Computed values

HSE06 run on CaFeNiSi2 in I-4m2 finished: cell volume (Z = 2) = 148.8 Å³, volume per atom = 14.88 Å³